DFT results

- Al7Ag4Ca3 (space group C2/m): r2SCAN stiffness matrix element C11 125 GPa, stiffness matrix element C12 39.3 GPa, stiffness matrix element C13 41.2 GPa, stiffness matrix element C22 129 GPa, stiffness matrix element C23 56.5 GPa, stiffness matrix element C33 104 GPa
- RuGe2 (space group C2/m): r2SCAN stiffness matrix element C46 -26.1 GPa
- Mn2ZrSiC (space group Cmcm): r2SCAN stiffness matrix element C44 72.6 GPa, stiffness matrix element C55 126 GPa, stiffness matrix element C66 78.5 GPa
- LiNaS (space group P4/nmm): r2SCAN stiffness matrix element C11 82.7 GPa, stiffness matrix element C12 6.4 GPa, stiffness matrix element C13 24.4 GPa, stiffness matrix element C33 67.7 GPa, stiffness matrix element C44 26.3 GPa, stiffness matrix element C66 22.6 GPa
- Ru4VTi3 (space group Pmmm): r2SCAN stiffness matrix element C44 144 GPa, stiffness matrix element C55 94.7 GPa, stiffness matrix element C66 96.0 GPa
- SrY5Te6 (space group C2/m): r2SCAN+rVV10 stiffness matrix element C11 100 GPa, stiffness matrix element C12 34.3 GPa, stiffness matrix element C13 51.9 GPa, stiffness matrix element C22 101 GPa, stiffness matrix element C23 54.3 GPa, stiffness matrix element C33 80.2 GPa
- W2AlMnO8 (space group Pc): r2SCAN+U stiffness matrix element C44 77.0 GPa, stiffness matrix element C55 107 GPa, stiffness matrix element C66 92.9 GPa, stiffness matrix element C15 -11.9 GPa, stiffness matrix element C25 -7.4 GPa, stiffness matrix element C35 -20.6 GPa
- Ga3CuBa (space group Cmcm): r2SCAN stiffness matrix element C44 44.9 GPa, stiffness matrix element C55 44.1 GPa, stiffness matrix element C66 49.4 GPa
- half-Heusler BiNiZr: r2SCAN stiffness matrix element C11 202 GPa, stiffness matrix element C12 71.4 GPa, stiffness matrix element C44 33.2 GPa
- La2Mg4IrAu (space group Amm2): r2SCAN stiffness matrix element C11 79.1 GPa, stiffness matrix element C12 58.7 GPa, stiffness matrix element C13 33.5 GPa, stiffness matrix element C22 74.7 GPa, stiffness matrix element C23 53.1 GPa, stiffness matrix element C33 107 GPa
- PtRhSr4 (space group C2/c): r2SCAN stiffness matrix element C44 14.2 GPa, stiffness matrix element C55 15.7 GPa, stiffness matrix element C66 5.5 GPa, stiffness matrix element C15 5.2 GPa, stiffness matrix element C25 3.9 GPa, stiffness matrix element C35 2.6 GPa
- GaCaBaGe (space group Amm2): r2SCAN stiffness matrix element C11 83.3 GPa, stiffness matrix element C12 15.4 GPa, stiffness matrix element C13 17.4 GPa, stiffness matrix element C22 69.9 GPa, stiffness matrix element C23 21.1 GPa, stiffness matrix element C33 37.7 GPa
- CrNbO4 (space group I41md): r2SCAN+U stiffness matrix element C11 463 GPa, stiffness matrix element C12 25.8 GPa, stiffness matrix element C13 154 GPa, stiffness matrix element C33 431 GPa, stiffness matrix element C44 111 GPa, stiffness matrix element C66 43.1 GPa
- Sn4Y3Sr2 (space group P21/c): r2SCAN stiffness matrix element C44 34.9 GPa, stiffness matrix element C55 38.0 GPa, stiffness matrix element C66 45.1 GPa, stiffness matrix element C15 -3.9 GPa, stiffness matrix element C25 -0.1 GPa, stiffness matrix element C35 -1.3 GPa
- C6H4Cl2CuN2 (space group P21/c): r2SCAN+rVV10 stiffness matrix element C11 24.2 GPa, stiffness matrix element C12 6.4 GPa, stiffness matrix element C13 11.1 GPa, stiffness matrix element C22 23.9 GPa, stiffness matrix element C23 11.7 GPa, stiffness matrix element C33 30.3 GPa
- kermesite (antimony oxysulfide) (space group P-1): r2SCAN+rVV10 stiffness matrix element C11 44.5 GPa, stiffness matrix element C12 14.4 GPa, stiffness matrix element C13 9.4 GPa, stiffness matrix element C22 85.2 GPa, stiffness matrix element C23 11.5 GPa, stiffness matrix element C33 45.2 GPa